{"compound": "monoclinic Bi4AsTe4I", "space_group": "C2/m", "method": "SevenNet-0 (machine-learned potential)", "cell volume (20 atoms) [Å³]": 715.8}
{"compound": "trigonal Pt2ZnIn2", "space_group": "P-3m1", "method": "r2SCAN", "unit-cell volume (Z = 1) [Å³]": 92.85}
{"compound": "TiSn4S10", "space_group": "C2/m", "method": "LDA", "conventional cell volume (30 atoms) [Å³]": 622.3}
{"compound": "YAuGe", "space_group": "P63mc", "method": "PBEsol", "unit cell volume (Z = 2) [Å³]": 121.7}
{"compound": "tetragonal Mg4As2N", "space_group": "I4/mmm", "method": "TM", "cell volume (14 atoms) [Å³]": 232.4}
{"compound": "monoclinic Ni4GeSi3", "space_group": "Pm", "method": "PET-OMat-S (machine-learned potential)", "unit cell volume [Å³]": 99.96, "number of formula units Z": 1, "volume per atom [Å³]": 12.49}
{"compound": "tetragonal Sr2TiMnO6", "space_group": "P4/mmm", "method": "PET-OMat-S (machine-learned potential)", "remark": "not the ground state", "volume of the conventional unit cell (Z = 1) [Å³]": 119.6}
{"compound": "tetragonal TaHfWMo", "space_group": "P4mm", "method": "PET-OMat-S (machine-learned potential)", "volume of the unit cell (Z = 1) [Å³]": 70.79}
{"compound": "tetragonal Ti2ReB2", "space_group": "P4/mbm", "method": "r2SCAN", "conventional cell volume [Å³]": 111.2, "number of atoms in the cell": 10, "volume per atom [Å³]": 11.12}
{"compound": "InPt5Pd2", "space_group": "I4/mmm", "method": "PBEsol", "cell volume V (Z = 2) [Å³]": 245.3, "volume per atom [Å³]": 15.33}
{"compound": "monoclinic AlGa3S6", "space_group": "Cm", "method": "vdW-DF2", "volume of the conventional unit cell [Å³]": 526.3, "number of formula units Z": 2}
{"compound": "orthorhombic Au6AgBi5In4", "space_group": "Fmmm", "method": "HISS", "unit cell volume [Å³]": 1485, "number of formula units Z": 4}
{"compound": "Cs2AgAu", "space_group": "Fm-3m", "method": "r2SCAN", "cell volume [Å³]": 657.4, "number of formula units Z": 4, "volume per atom [Å³]": 41.09}
{"compound": "BAl4As4Sb", "space_group": "I-4m2", "method": "SCAN", "cell volume V (Z = 2) [Å³]": 441.4}
{"compound": "monoclinic RbAgSiTe3", "space_group": "C2/m", "method": "r2SCAN+rVV10", "unit cell volume [Å³]": 862.6, "number of formula units Z": 4, "volume per atom [Å³]": 35.94}
{"compound": "(C2H6)(CH4)(AsClF2)·2HF", "space_group": "P1", "method": "r2SCAN+rVV10", "volume of the unit cell (21 atoms) [Å³]": 228.7}
{"compound": "tetragonal RbSr2I5", "space_group": "I4/mcm", "method": "PBEsol", "unit cell volume [Å³]": 1254, "number of formula units Z": 4}
{"compound": "tetragonal Pt3AuZn2", "space_group": "P4/mmm", "method": "PBEsol", "volume of the unit cell (6 atoms) [Å³]": 87.77}
{"compound": "Sc2AsSe", "space_group": "P4/mmm", "method": "MACE-MPA-0 (machine-learned potential)", "cell volume V [Å³]": 81.36, "number of formula units Z": 1, "volume per atom [Å³]": 20.34}
{"compound": "tetragonal LiScPd2", "space_group": "P4/mmm", "method": "r2SCAN", "cell volume [Å³]": 62.36, "number of formula units Z": 1}
{"compound": "LiAg2Al", "space_group": "Fm-3m", "method": "r2SCAN", "volume of the conventional unit cell (Z = 4) [Å³]": 248.3}
{"compound": "rhombohedral HfZr3Mo6Cr2", "space_group": "R3m", "method": "r2SCAN", "unit-cell volume (hexagonal axes) [Å³]": 624.6, "number of formula units Z": 3}
{"compound": "trigonal PdCo2PtSn2", "space_group": "P3m1", "method": "PBEsol", "volume of the conventional unit cell [Å³]": 90.99, "number of atoms in the cell": 6, "volume per atom [Å³]": 15.16}
{"compound": "rhombohedral Ti2O3", "space_group": "R-3c", "method": "PW91", "cell volume (hexagonal axes) [Å³]": 315.7, "number of atoms in the cell": 30}
{"compound": "orthorhombic K4Ca2Cd2BiSb3", "space_group": "Fmm2", "method": "HISS", "unit cell volume (Z = 4) [Å³]": 1700}
{"compound": "orthorhombic Rh2S3", "space_group": "Pbcn", "method": "optB86b-vdW", "volume of the conventional unit cell [Å³]": 314.4, "number of atoms in the cell": 20}
{"compound": "rhombohedral TiSnPtS6", "space_group": "R3", "method": "PET-MAD-S 1.6+D3(BJ) (machine-learned potential)", "unit cell volume (hexagonal axes, Z = 3) [Å³]": 552.9}
{"compound": "rhombohedral Mg6SeTe5", "space_group": "R3", "method": "LDA", "unit cell volume (hexagonal axes) [Å³]": 1143, "number of atoms in the cell": 36, "volume per atom [Å³]": 31.75}
{"compound": "AgMg2GaTe4", "space_group": "I-4", "method": "r2SCAN", "unit cell volume (16 atoms) [Å³]": 515.7}
{"compound": "Ag2ZnGeSe4", "space_group": "I-4", "method": "HSE06", "cell volume V (Z = 2) [Å³]": 401.9}
{"compound": "tetragonal CsAgCl2", "space_group": "P4/mbm", "method": "PBEsol", "unit-cell volume (Z = 2) [Å³]": 260.9}
{"compound": "tetragonal Co3Ga", "space_group": "I4/mmm", "method": "MACE-MPA-0 (machine-learned potential)", "unit cell volume (8 atoms) [Å³]": 92.67}